Calculated properties

At the RPBE level, LiAl3 in #139 shows a volume of the unit cell (Z = 2) of 134.4 Å³.
According to r2SCAN, Zr2CuP2 in P63/mmc has a cell volume V of 164.8 Å³, a number of formula units Z of 2 and a volume per atom of 16.48 Å³.
According to PBE, hexagonal lanthanum oxysulphide has a unit cell volume of 99.75 Å³ and a number of formula units Z of 1.
According to SevenNet-l3i5 (machine-learned potential), BaAl2SnO6 in #123 has a unit cell volume (10 atoms) of 112.4 Å³.
According to r²SCAN+rVV10, KLu2AuO4 in #164 has a volume of the conventional unit cell of 121.6 Å³, a number of atoms in the cell of 8 and a volume per atom of 15.20 Å³.
At the rVV10 level, VMo3Te8 in #6 shows a volume of the unit cell of 313.6 Å³ and a number of atoms in the cell of 12.
At the MS2 level, Cs2NaTlF6 in #225 shows a cell volume V of 733.6 Å³, a number of formula units Z of 4 and a volume per atom of 18.34 Å³.
At the r2SCAN level, Be5SiC2N2 in #59 shows a volume of the conventional unit cell (20 atoms) of 153.8 Å³.